{"compound": "monoclinic Au₄PdTa", "space_group": "#12", "method": "r2SCAN meta-GGA", "density of electronic states at εF [per eV per atom]": 0.50}
{"compound": "cubic Rh₄Cu₃CaO₁₂", "space_group": "#204", "method": "r2SCAN meta-GGA", "density of electronic states at εF [per eV per atom]": 0.49}
{"compound": "ZnSe", "space_group": "Fm-3m", "method": "r2SCAN meta-GGA", "density of electronic states at εF [per eV per atom]": 0.23}
{"compound": "cubic GaAgBa", "space_group": "#198", "method": "r2SCAN meta-GGA", "density of electronic states at εF [per eV per atom]": 0.24}
{"compound": "tetragonal Al₅CuW₂", "space_group": "#123", "method": "r2SCAN meta-GGA", "density of electronic states at εF [per eV per atom]": 0.092}
{"compound": "hexagonal Al₃RhHf₂", "space_group": "#194", "method": "r2SCAN meta-GGA", "density of electronic states at εF [per eV per atom]": 0.64}
{"compound": "V2CuSn", "space_group": "P4/mmm", "method": "r2SCAN meta-GGA", "density of electronic states at εF [per eV per atom]": 0.39}
{"compound": "rhombohedral Mn₃V₂Ge₂", "space_group": "#160", "method": "r2SCAN meta-GGA", "density of electronic states at εF [per eV per atom]": 0.60}
{"compound": "orthorhombic Al₂PtLa", "space_group": "#63", "method": "r2SCAN meta-GGA", "density of electronic states at εF [per eV per atom]": 0.41}
{"compound": "monoclinic Ti₄Hf₂Ge₃C₃", "space_group": "#15", "method": "r2SCAN meta-GGA", "density of electronic states at εF [per eV per atom]": 0.40}
{"compound": "BaCu3In3", "space_group": "Pmmn", "method": "r2SCAN meta-GGA", "density of electronic states at εF [per eV per atom]": 0.35}
{"compound": "Au12Zn3Al", "space_group": "P4/mmm", "method": "r2SCAN meta-GGA", "density of electronic states at εF [per eV per atom]": 0.32}
{"compound": "Ca2Pt3Ge2", "space_group": "C2/m", "method": "r2SCAN meta-GGA", "density of electronic states at εF [per eV per atom]": 0.37}
{"compound": "UAu2Al2", "space_group": "P4/nmm", "method": "r2SCAN meta-GGA", "density of electronic states at εF [per eV per atom]": 0.62}
{"compound": "orthorhombic BiPd₅Sc₆", "space_group": "#71", "method": "r2SCAN meta-GGA", "density of electronic states at εF [per eV per atom]": 0.51}
{"compound": "monoclinic Sn₃RhMg", "space_group": "#12", "method": "r2SCAN meta-GGA", "density of electronic states at εF [per eV per atom]": 0.31}
{"compound": "Zr6Bi2Sb", "space_group": "P-62m", "method": "r2SCAN meta-GGA", "density of electronic states at εF [per eV per atom]": 0.88}
{"compound": "orthorhombic Fe₂Mn", "space_group": "#63", "method": "r2SCAN meta-GGA", "density of electronic states at εF [per eV per atom]": 0.30}
{"compound": "monoclinic Eu₃Ge₂As₄", "space_group": "#14", "method": "r2SCAN+rVV10", "density of electronic states at εF [per eV per atom]": 0.40}
{"compound": "rhombohedral NiY₈Te₄Se₃", "space_group": "#166", "method": "r2SCAN+rVV10", "density of electronic states at εF [per eV per atom]": 0.35}
{"compound": "tetragonal SnRu₅Zr₂Si₂", "space_group": "#127", "method": "r2SCAN meta-GGA", "density of electronic states at εF [per eV per atom]": 0.22}
{"compound": "Pd3PtSe8", "space_group": "R-3m", "method": "r2SCAN+rVV10", "density of electronic states at εF [per eV per atom]": 0.17}
{"compound": "orthorhombic Zn₉Ni₂Sr₃", "space_group": "#71", "method": "r2SCAN meta-GGA", "density of electronic states at εF [per eV per atom]": 0.50}
{"compound": "orthorhombic InZnAg₂Ca", "space_group": "#44", "method": "r2SCAN meta-GGA", "density of electronic states at εF [per eV per atom]": 0.39}